DFT results

compound & space group & method & result \\
\hline
Bi$_{3}$TcO$_{7}$ & P2$_{1}$ & r2SCAN & energy above the convex hull 35 meV per atom; cohesive energy E$_{c}$ 4.38 eV per atom; DOS at E$_{F}$ 0.21 per eV per atom; unenhanced Sommerfeld coefficient γ 5.5 mJ/(mol K²); volumetric mass density 8.78 g/cm³; spin-orbit-corrected formation energy per atom -1.252 eV per atom \\
Y$_{2}$AgGa$_{2}$ & P4/mbm & r2SCAN & energy above the convex hull 44 meV per atom; cohesive energy E$_{c}$ 3.96 eV per atom; DOS at E$_{F}$ 0.66 per eV per atom; unenhanced Sommerfeld coefficient γ 7.80 mJ/(mol K²); volumetric mass density 6.43 g/cm³ \\